* La$_{3}$TaO$_{7}$ (P$\bar{1}$), n-type carriers: HSE06 + SOC maximum power factor per unit relaxation time (PF/τ) at room temperature 11 ×10¹⁰ W/(m K² s), maximum power factor per unit relaxation time (PF/τ) at 600 K 21 ×10¹⁰ W/(m K² s), maximum power factor per unit relaxation time (PF/τ) at 900 K 28 ×10¹⁰ W/(m K² s)
* Fe5Al4Si (P4/mmm), +3% biaxial strain in the (110) plane, other dimensions held: GGA-PBEsol magnetization M 0.26 Bohr magnetons per atom
* film of V$_{5}$Si$_{3}$ on Ga$_{2}$AsP(001): r2SCAN with HSE06 band edges (remark: this method failed its lab check) electron Schottky barrier 0.95 eV, hole Schottky barrier 0.85 eV
* Tl$_{2}$U$_{2}$HfTe$_{6}$ (C2/m): r2SCAN+rVV10 mean Tl Bader volume 32.3 Å^3, mean U Bader volume 24.1 Å^3, mean Hf Bader volume 15.6 Å^3, mean Te Bader volume 43.8 Å^3
* Cu$_{3}$O$_{4}$ (P2$_{1}$/c): r2SCAN meta-GGA mean Bader effective charge Q$_{B}$ of Cu 1.27 e, mean Bader effective charge Q$_{B}$ of O -0.95 e
* 4H-SiC (P63mc), P on C's site next to interstitial O: HSE06 hybrid DFT (remark: P_C–O_i(+1) is lower with its parts further apart) complex binding energy for Fermi energy at the valence band edge (> 0 is attractive) -0.51 eV, complex binding energy for Fermi energy at mid-gap (> 0 is attractive) -0.14 eV
* Si(CN2)2 (Pn-3m), P on Si's site, in equilibrium with the phases into which the crystal would decompose: r2SCAN with HSE06 band edges (remark: The perfect crystal gains by a distortion that a defect or a carrier set off in another calculation, so it is probably unstable at 0 K, and these numbers are for the undistorted form) formation energy in the +1 charge state with the Fermi level at the valence band maximum -1.35 eV, formation energy in the 0 charge state with the Fermi level at the valence band maximum 2.44 eV, formation energy in the -1 charge state with the Fermi level at the valence band maximum 5.55 eV
* Ca$_{8}$Ti$_{7}$SiO$_{24}$($\bar{1}$13) slab (P$\bar{1}$): r2SCAN meta-GGA surface energy γ 1.16 J/m²
* K2MnSi4O10 (P-1): r2SCAN+U effective electron mass at 4° to the [1$\bar{1}$$\bar{1}$] direction 0.49 m₀, effective electron mass at 24° to the [110] direction 0.52 m₀, effective electron mass at 17° to the [01$\bar{1}$] direction 0.54 m₀
* Cs$_{2}$RbTlCl$_{4}$ (I4/mmm), [001] axis strained uniaxially by +1%: SCAN+rVV10 average volume per atom 38.0 Å³/atom
* Li2TiF6 (P42/mnm), electrons: HSE06 + SOC (remark: The electrons are so heavy that they may hop rather than move in bands, which the calculation assumes) S at carrier concentration 1e+18 cm⁻³ and T = 900 K -946 μV K⁻¹, S at carrier concentration 1e+19 cm⁻³ and T = 900 K -748 μV K⁻¹, S at carrier concentration 1e+20 cm⁻³ and T = 900 K -549 μV K⁻¹, S at carrier concentration 1e+21 cm⁻³ and T = 900 K -350 μV K⁻¹
* double hexagonal close-packed Y: r2SCAN meta-GGA elastic constant C$_{11}$ 72.4 GPa, elastic constant C$_{12}$ 29.1 GPa, elastic constant C$_{13}$ 16.6 GPa, elastic constant C$_{33}$ 80.7 GPa, elastic constant C$_{44}$ 23.4 GPa
* GaAl$_{2}$VO$_{6}$ (R3): r2SCAN+U V 3d electron count per atom (filled states) 3.1, VBM-referenced center of mass of the occupied V 3d partial DOS -2.16 eV, O 2p electron count per atom (filled states) 5.1, VBM-referenced center of mass of the occupied O 2p partial DOS -4.39 eV
* ThIrSi$_{3}$ (I4mm), neutral antisite Si on the Ir sublattice, biaxial ε$_{∥}$ = -2%, (001) plane in the ordered lattice's basis, cell size 25 atoms: GGA-PBEsol mean outward relaxation of the nearest neighbours around the defect 0.028 angstrom, maximum change in position of a host atom 0.283 angstrom
* NaBi$_{2}$S$_{3}$F (P2$_{1}$/m): B3PW91 theoretical VBM–CBM gap 2.84 eV
* Cd4Te3S (Pmn21), S vacancy, in the growth that favours it most: r2SCAN+rVV10 with HSE06 band edges ΔH$_{f}$ (E$_{F}$ = E$_{VBM}$ + E$_{g}$/2) 1.16 eV
* NiPd2Te2 (Ibam), element: Te: PBEsol, harmonic lowest zone-centre optic phonon wavenumber calculated with PBEsol (negative when imaginary) 71 1/cm, highest Γ-point phonon frequency without LO-TO splitting (PBEsol) 275 1/cm, PBEsol frequency of the softest cell-doubling mode (negative values denote imaginary modes) 41 1/cm, most negative imaginary-mode wavenumber calculated with the PBEsol functional (0 if none) 0 1/cm, highest phonon frequency calculated with PBEsol 275 1/cm, ⟨ω$_{ph}$⟩ from PBEsol 130 1/cm
* Re$_{3}$N (P$\bar{6}$m2): PET-MAD-S 1.6 (machine-learned potential) lowest zone-centre optic mode frequency (negative when imaginary) 134.1 1/cm
* YbPdCu4 (F-43m): r2SCAN meta-GGA D(E$_{F}$) with spin-orbit interaction 1.04 per eV per atom
* Fe$_{4}$N(100) [Pm$\bar{3}$m]/ZnSiAs$_{2}$(100) [I$\bar{4}$2d], coincidence cell 2: r2SCAN+rVV10 (remark: this method failed a lab check: work of separation) work per unit area to separate the interface into two free surfaces 2.26 J/m²
* Sc$_{5}$Ru$_{4}$Au(110) slab (P4/mmm), film 6.8 angstroms in thickness: GGA-PBEsol WF 4.19 eV
* NbNiTe$_{5}$(041) slab (Cmcm), outermost layer a half-occupied layer of Te, subsurface Te, NiTe (out of NiTe$_{2}$), Nb, Te, Te, a half-occupied layer of Te and Ni and, on the other side, outermost layer a half-occupied layer of Te, subsurface Te (out of NiTe$_{2}$), Nb, Te, a half-occupied layer of Te and Ni: r2SCAN+rVV10 surface energy γ̄ (mean of top and bottom surfaces) 0.32 J/m², average isotropic surface stress (positive = tensile) 0.2 N/m
* double perovskite LiPr$_{2}$OsO$_{6}$: r2SCAN meta-GGA (remark: 4f levels left out) E$_{hull}$ 0.0 meV per atom, ρ$_{calc}$ 7.76 g/cm³, net non-4f magnetic moment 0.00 μB per formula unit, ΔE$_{f}$ with SOC -2.637 eV atom⁻¹
* ScB$_{9}$N (R$\bar{3}$m): r2SCAN meta-GGA Drude plasma energy ħΩ_p 2.19 eV, Fermi velocity v$_{F}$ (rms) 4.15 ×10⁵ m/s, interconnect figure of merit ρλ 46.0 ×10⁻¹⁶ Ω m², minimum plasma energy ħω_p 1.79 eV, maximum Drude plasma frequency 2.36 eV, ρ × λ (best axis) 42.4 ×10⁻¹⁶ Ω m²
* EuZrS3 (Pnma): r2SCAN meta-GGA max. atomic-sphere spin moment m$_{s}$ 6.75 μ_B, energy of the most stable non-altermagnetic spin configuration with respect to the most stable altermagnetic one -2.5 meV per magnetic atom
* sulvanite-type Cu$_{3}$VTe$_{4}$, Cu 2p core level, reference: copper, in space group 225: r2SCAN meta-GGA electron binding energy with the valence band edge E$_{v}$ taken as zero 932.93 eV, XPS chemical shift 0.23 eV, initial-state contribution to the core-level shift -0.24 eV, screening contribution to the core-level shift 0.46 eV
* NbFeSi (P2$_{1}$/m): r2SCAN meta-GGA mean Nb Bader volume 13.9 Å^3, mean Fe Bader volume 12.2 Å^3, mean Si Bader volume 15.4 Å^3
* FePSe (P2$_{1}$/c): r2SCAN meta-GGA incompressibility 150 GPa
* IrO3 (Fd-3m), (111) surface: r2SCAN meta-GGA surface energy γ 0.61 J/m²
* BaNiP2O7 (P-1): r2SCAN+U elastic constant C$_{44}$ 33.4 GPa, elastic constant C$_{55}$ 32.2 GPa, elastic constant C$_{66}$ 30.3 GPa, elastic constant C$_{14}$ -2.5 GPa, elastic constant C$_{15}$ 1.8 GPa, elastic constant C$_{16}$ 6.4 GPa
* Mg$_{4}$CuAu$_{5}$ (P4/mmm): r2SCAN meta-GGA E$_{form}$ -0.50 eV atom⁻¹
* ScTa4Fe5 (P4/mmm): r2SCAN meta-GGA modulus of elasticity in shear 76.8 GPa, Young's modulus 201 GPa, Poisson ratio 0.31, ρ$_{calc}$ 12 g/cm³, bulk modulus under hydrostatic loading 174 GPa, A^U 0.19